With DFT-r2SCAN, we obtain for LaIr2PdAl4 [R-3m] an EFG asymmetry parameter η at the La site of 0.00, a zz component of the Pd electric-field-gradient tensor in its principal axis system of 0.94 ×10²¹ V/m² and an EFG asymmetry parameter η at the Pd site of 0.00.